* Be2MgSeS2 [Cc, #9], uniaxial strain ε = +2.4% along [001]: PBEsol calculated E_g^dir 2.900 eV
* Mg4SSe3 [I-42m, #121]: DD-r2SCANH calculated E_g^dir 4.741 eV
* C28H26N4S4 [P-1, #2], under 4.5 GPa pressure: PBEsol+D3(BJ) calculated E_g^dir 0.763 eV
* YBS3 [C2/m, #12]: GW (G₀W₀@HSE06) calculated E_g^dir 3.148 eV
* SrLa2HfO6 [R-3]: DD-RSH-CAM calculated E_g^dir 6.937 eV
* SnLi2Se2Te [Cmc21, #36], under 0.5 GPa pressure: PBEsol calculated E_g^dir 1.682 eV
* CsCl3 [R-3m, #166]: TPSS calculated E_g^dir 3.238 eV
* Ge2STe [R-3m, #166]: GW (G₀W₀@r2SCAN) calculated E_g^dir 0.304 eV